Computed values

crystal; space group; functional; result
Sr3P3N7; P2/c, No. 13; HSE06; "calculated least direct gap 4.66 eV; calculated band gap with spin-orbit coupling 4.54 eV"
Hf3GeCN; P-3m1; r2SCAN; resistivity times mean free path along worst axis 22.2 ×10⁻¹⁶ Ω m²